Computed values

rhombohedral GaSbTe (No. 166) by r2SCAN+rVV10 -> cell volume V (hexagonal axes) 578.5 Å³, number of formula units Z 6
orthorhombic SiGeO4 (No. 18) by rigid-ion Morse (force field) -> cell volume V 106.3 Å³, number of atoms in the cell 12
orthorhombic Al2TeS (No. 69) by SevenNet-0 (machine-learned potential) (remark: doubtful: it relaxed to a cell whose proportions differ from the given one's by over 8%) -> cell volume V 812.0 Å³, number of formula units Z 8, volume per atom 25.37 Å³
tetragonal YRhCuSi2 (No. 119) by PET-OMAD-S (machine-learned potential) -> cell volume V (10 atoms) 157.0 Å³
monoclinic GeSSe (No. 5) by LDA -> cell volume V (Z = 8) 478.9 Å³, volume per atom 19.95 Å³
FeSbS (P21/c) by HSE -> cell volume V (Z = 4) 193.1 Å³
monoclinic Sb4SeS5 (No. 8) by PBE+D3(BJ) -> cell volume V (20 atoms) 481.2 Å³
SiCH2Br2 (Ima2) by r2SCAN+rVV10 -> cell volume V (24 atoms) 449.0 Å³, volume per atom 18.71 Å³
tetragonal Mg4TiAg (No. 123) by TM -> cell volume V (Z = 1) 115.6 Å³
TlHg3O2F3 (R-3m) by r2SCAN+rVV10 -> cell volume V (hexagonal axes) 445.2 Å³, number of formula units Z 3
tetragonal MgIn (No. 88) by r²SCAN -> cell volume V 767.7 Å³, number of atoms in the cell 32, volume per atom 23.99 Å³
monoclinic Ba2BiF (No. 14) by r²SCAN -> cell volume V (16 atoms) 573.8 Å³